formula; symmetry; theory; heat capacity at constant volume (50 K) [J/(mol K)]; heat capacity at constant volume (100 K) [J/(mol K)]; heat capacity at constant volume (200 K) [J/(mol K)]; heat capacity at constant volume (298 K) [J/(mol K)]; heat capacity at constant volume (600 K) [J/(mol K)]; heat capacity at constant volume (1000 K) [J/(mol K)]; measured
orthorhombic ZnAlCrO4; Imma; r2SCAN+U; 8.4; 33.6; 87.5; 121.8; 158.2; 168.7; -
cubic perovskite RbUO3; -; r2SCAN+U; 25.5; 61.5; 96.0; 109.0; 120.0; 123.0; -
Rh2O3(II)-type Fe2O3; Pbcn; r2SCAN+U; 8.0; 32.5; 74.5; 96.0; 116.0; 121.5; Fe2O3 (haematite, R-3c): heat capacity = 103.85 J/(mol K) (298 K)
monoclinic CrPSe3S; C2/m; r2SCAN+rVV10; 39.0; 79.8; 119.4; 133.8; 145.2; 148.2; -
orthorhombic Lu2Se3; Fddd; r2SCAN+rVV10; 49.5; 92.5; 115.0; 120.0; 123.5; 124.5; -
monoclinic ScMoO4F; C2/m; r²SCAN; 28.0; 63.7; 109.2; 132.3; 159.6; 168.7; -
C6H4Cl2CuN2S; P21/m; r2SCAN+rVV10; 48; 96; 152; 195; 285; 336; -
cubic Cr4GeS8; F-43m; r²SCAN; 42; 134; 244; 283; 313; 320; -